{"compound": "Sc3InN4", "space_group": "Cmmm", "method": "DFT-PBE", "volume of the conventional unit cell [Å³]": 190.7, "number of atoms in the cell": 16, "volume per atom [Å³]": 11.92}
{"compound": "KScTi2O6", "space_group": "P4/mmm", "method": "DFT-r2SCAN", "volume of the conventional unit cell (10 atoms) [Å³]": 112.6, "volume per atom [Å³]": 11.26}
{"compound": "MgZn5O6", "space_group": "C222", "method": "rigid-ion Morse (force field)", "volume of the conventional unit cell (24 atoms) [Å³]": 281.5}
{"compound": "cubic Na₃VSe₄", "space_group": "No. 217", "method": "DFT-PBEsol", "volume of the conventional unit cell (Z = 2) [Å³]": 381.6, "volume per atom [Å³]": 23.85}